When Cu2MgSiS4 (I-42m) (at 600 K) is calculated with r2SCAN, the cubic forces at classical thermal displacements percent of harmonic is 28, the four phonon percent of heat carrying phonons scattering is 23 and the tunnelling percent of conductivity is 10.
When Al2GaP3 (Imm2) ((001) in-plane biaxial strain of +3%, no out-of-plane cell relaxation) is calculated with RS-DDH, the theoretical band gap is 2.13 eV.
When ScPd6O8 (Fm-3m) is calculated with r2SCAN, the nearest neighbours (Pd–O) is 2.00 Å and the nearest neighbours (Sc–O) is 2.24 Å.
When AlTa2C (R3m) is calculated with HSE06, the lowest optical phonon at the zone centre (negative if imaginary) is 140.6 cm⁻¹.
When AuPdSr2Sb2 (P-6m2) is calculated with r²SCAN+rVV10, the shear modulus is 29.1 GPa, the Young's modulus is 75.1 GPa, the Poisson ratio is 0.29, the density is 7.29 g/cm³, the hydrostatic bulk modulus is 54.6 GPa and the universal anisotropy index is 0.50.
We ran SevenNet-l3i5 (machine-learned potential) on InSeO3F (P2_1/m) and found that its volume is 15.8 Å³ per atom.
We ran HSE06 on Re2NaRbO8 (C2/m) and found that its theoretical band gap is 5.82 eV.
When Mg2SnNa2Te4 (C2/m) is calculated with r2SCAN, the hole mass (harmonic mean over directions) is 0.429 m_e.
When a (001)-oriented surface of Ca9Ge2S8 (P2) is calculated with r2SCAN, the surface energy is 0.50 J/m².
When ZnBa4O (Cmcm) is calculated with r2SCAN, the states at the Fermi level is 0.57 per eV per atom.
We ran r²SCAN+rVV10 on a (100)-oriented surface of pyrite-type osmium ditelluride and found that its surface ionization energy is 4.91 eV.
We ran r²SCAN+rVV10 with HSE06 band edges on a Dy-on-Ac substitution (Dy_Ac) in actinium(III) chloride (AcCl3) (P6_3/m) (remark: 4f levels left out) and found that its transition level above valence band (+1/0) is 1.05 eV, its transition level below conduction band (+1/0) is 5.32 eV, its transition level above valence band (0/-1) is 6.23 eV and its transition level below conduction band (0/-1) is 0.14 eV.
We ran BEEF-vdW on NiPt5Co4 (P2/m) and found that its density of states within about 0.2 eV of the Fermi level is 1.048 states/eV per atom, its spin polarisation near the Fermi level is -61.65 % and its largest spin moment on one atom is 1.861 μB.
We ran r2SCAN on SnErGe (Cmcm) and found that its unscreened plasma energy of free electrons is 5.46 eV, its least unscreened plasma energy over polarisations is 3.70 eV, its lowest plasmon is 15.06 eV, its plasmonic quality −ε1/ε2 at 633 nm is 0.12, its sunlight absorbed by an opaque piece is 39 % and its daylight through a 10 nm film is 28 %.
We ran r²SCAN+rVV10 on Na3Bi3US8 (R-3m) and found that its energy above hull is 22 meV/atom, its cohesive energy is 3.83 eV/atom, its density is 5.27 g/cm³ and its formation energy with spin-orbit coupling is -0.979 eV/atom.
When AlTaB4 (P6/mmm) is calculated with HSE12s, the lowest optical phonon at the zone centre (negative if imaginary) is 156.8 cm⁻¹.